DFT results

Y2ZnIn(110) surface (space group No. 225), 12.8 Å thick film by PBEsol -> surface energy γ 1.14 J m-2